compound & space group & functional & unit-cell volume (Z = 1) [Å³] \\
\hline
hexagonal HfP$_2$ & P6/mmm, #191 & r2SCAN meta-GGA & 47.69 \\